r²SCAN+rVV10 predicts that the VN (100)/Sb₂Te₃ monolayer junction has a unrelaxed work of separation of 0.522 J/m², a spacing of 3.07 Å, a work function of the contact of 3.79 eV and a change of vacuum level on adding the sheet of 0.404 eV.
r²SCAN+rVV10 gives monolayer PdSe2 on NiAl(110) (remark: the sheet didn't stay whole) a unrelaxed work of separation of 2.213 J/m², a spacing of 2.173 Å, a work function of the contact of 4.864 eV and a change of vacuum level on adding the sheet of 0.338 eV.
r²SCAN+rVV10 predicts that the Tl (0001)/PdSe₂ monolayer junction has a unrelaxed work of separation of 0.572 J/m², a spacing of 2.72 Å, a work function of the contact of 3.62 eV and a change of vacuum level on adding the sheet of 0.820 eV.
r²SCAN+rVV10 gives the Os (0001)/MoTe₂ monolayer junction a unrelaxed work of separation of 1.49 J/m², a spacing of 2.59 Å, a work function of the contact of 5.49 eV and a change of vacuum level on adding the sheet of -1.13 eV.
r²SCAN+rVV10 gives monolayer GaS on Ru(11-20) a unrelaxed work of separation of 1.65 J/m², a spacing of 2.20 Å, a work function of the contact of 4.45 eV and a change of vacuum level on adding the sheet of -0.0179 eV.
r²SCAN+rVV10 gives monolayer HfSe2 on Pd(100) a unrelaxed work of separation of 1.32 J/m², a spacing of 2.21 Å, a work function of the contact of 5.19 eV and a change of vacuum level on adding the sheet of -0.170 eV.
r²SCAN+rVV10 gives the ZrSiSe/MoSe₂ monolayer junction a unrelaxed work of separation of 0.295 J/m², a spacing of 3.43 Å, a work function of the contact of 4.97 eV and a change of vacuum level on adding the sheet of 0.0544 eV.
r²SCAN+rVV10 predicts that the TiN (100)/GaS monolayer junction has a unrelaxed work of separation of 0.719 J/m², a spacing of 2.76 Å, a work function of the contact of 2.87 eV and a change of vacuum level on adding the sheet of 0.965 eV.
r²SCAN+rVV10 predicts that the Ru (11-20)/SnSe monolayer junction (remark: the sheet didn't stay whole) has a unrelaxed work of separation of 4.561 J/m², a work function of the contact of 4.514 eV and a change of vacuum level on adding the sheet of 0.035 eV.
r²SCAN+rVV10 predicts that monolayer PbI2 on NbC(100) has a unrelaxed work of separation of 0.351 J/m², a spacing of 3.35 Å, a work function of the contact of 3.66 eV and a change of vacuum level on adding the sheet of 0.00205 eV.
r²SCAN+rVV10 gives the Pb (111)/PtSe₂ monolayer junction a unrelaxed work of separation of 0.507 J/m², a spacing of 3.06 Å and a work function of the contact of 3.91 eV.
r²SCAN+rVV10 gives monolayer Bi2Se3 on PtTe a unrelaxed work of separation of 0.303 J/m², a spacing of 3.297 Å, a work function of the contact of 4.777 eV and a change of vacuum level on adding the sheet of 0.179 eV.
r²SCAN+rVV10 predicts that monolayer MoSe2 on NiSi2(110) has a unrelaxed work of separation of 0.377 J/m², a spacing of 3.312 Å, a work function of the contact of 4.941 eV and a change of vacuum level on adding the sheet of -0.137 eV.
r²SCAN+rVV10 gives the TaS₂/HfS₂ monolayer junction a unrelaxed work of separation of 0.254 J/m², a spacing of 3.30 Å, a work function of the contact of 6.14 eV and a change of vacuum level on adding the sheet of -0.0691 eV.
r²SCAN+rVV10 gives the Y (10-10)/MoSe₂ monolayer junction a unrelaxed work of separation of 2.187 J/m², a spacing of 2.055 Å, a work function of the contact of 3.492 eV and a change of vacuum level on adding the sheet of 1.172 eV.
r²SCAN+rVV10 gives the Pb (111)/SnSe₂ monolayer junction a unrelaxed work of separation of 0.629 J/m², a spacing of 2.893 Å and a work function of the contact of 3.934 eV.
r²SCAN+rVV10 gives the Fe (110)/WSSe monolayer (Se side down) junction a unrelaxed work of separation of 1.166 J/m², a spacing of 2.365 Å, a work function of the contact of 5.061 eV and a change of vacuum level on adding the sheet of -0.156 eV.
r²SCAN+rVV10 gives the Sb (0001)/TiS₃ monolayer junction a unrelaxed work of separation of 0.318 J/m², a spacing of 3.34 Å, a work function of the contact of 4.19 eV and a change of vacuum level on adding the sheet of 0.807 eV.
r²SCAN+rVV10 gives the PtTe₂/SnO monolayer junction a unrelaxed work of separation of 0.232 J/m², a spacing of 3.618 Å, a work function of the contact of 4.412 eV and a change of vacuum level on adding the sheet of -0.228 eV.
r²SCAN+rVV10 predicts that the TaS₂/WSSe monolayer (S side down) junction has a unrelaxed work of separation of 0.323 J/m², a spacing of 3.22 Å, a work function of the contact of 6.13 eV and a change of vacuum level on adding the sheet of -1.01 eV.
r²SCAN+rVV10 gives the W (110)/SnSe monolayer junction (remark: the sheet didn't stay whole) a unrelaxed work of separation of 3.58 J/m², a work function of the contact of 4.97 eV and a change of vacuum level on adding the sheet of 0.209 eV.
r²SCAN+rVV10 predicts that monolayer arsenene on Ti(0001) (remark: the sheet didn't stay whole) has a unrelaxed work of separation of 4.395 J/m², a spacing of 1.925 Å, a work function of the contact of 4.570 eV and a change of vacuum level on adding the sheet of -0.119 eV.
r²SCAN+rVV10 gives the TiSe₂/WS₂ monolayer junction a unrelaxed work of separation of 0.278 J/m², a spacing of 3.397 Å, a work function of the contact of 5.522 eV and a change of vacuum level on adding the sheet of -0.103 eV.
r²SCAN+rVV10 predicts that the Co (0001)/GaTe monolayer junction has a unrelaxed work of separation of 1.016 J/m², a spacing of 2.458 Å, a work function of the contact of 5.071 eV and a change of vacuum level on adding the sheet of -0.973 eV.
r²SCAN+rVV10 gives the Bi (0001)/BiOBr monolayer junction a unrelaxed work of separation of 0.272 J/m², a spacing of 3.10 Å, a work function of the contact of 4.06 eV and a change of vacuum level on adding the sheet of 0.435 eV.
r²SCAN+rVV10 predicts that the TaSe₂/PtTe₂ monolayer junction has a unrelaxed work of separation of 0.330 J/m², a spacing of 3.36 Å, a work function of the contact of 5.64 eV and a change of vacuum level on adding the sheet of -0.731 eV.
r²SCAN+rVV10 gives the CoSi₂ (110)/arsenene monolayer junction (remark: the sheet didn't stay whole) a unrelaxed work of separation of 1.584 J/m², a spacing of 2.309 Å, a work function of the contact of 5.074 eV and a change of vacuum level on adding the sheet of -0.770 eV.
r²SCAN+rVV10 gives monolayer GaTe on Mg(0001) a unrelaxed work of separation of 0.255 J/m², a spacing of 3.49 Å, a work function of the contact of 3.91 eV and a change of vacuum level on adding the sheet of 0.0463 eV.
r²SCAN+rVV10 predicts that the Cu (110)/HfSe₂ monolayer junction has a unrelaxed work of separation of 0.995 J/m², a spacing of 2.22 Å, a work function of the contact of 4.47 eV and a change of vacuum level on adding the sheet of 0.350 eV.
r²SCAN+rVV10 gives the Sb (0001)/MoTe₂ monolayer junction a unrelaxed work of separation of 0.263 J/m², a spacing of 3.65 Å, a work function of the contact of 4.14 eV and a change of vacuum level on adding the sheet of -0.0880 eV.
r²SCAN+rVV10 gives the NbS₂/WSSe monolayer (Se side down) junction a unrelaxed work of separation of 0.347 J/m², a spacing of 3.30 Å, a work function of the contact of 6.29 eV and a change of vacuum level on adding the sheet of -0.316 eV.
r²SCAN+rVV10 predicts that monolayer phosphorene on Rh(110) (remark: the sheet didn't stay whole) has a unrelaxed work of separation of 5.492 J/m², a spacing of 1.58 Å and a work function of the contact of 4.527 eV.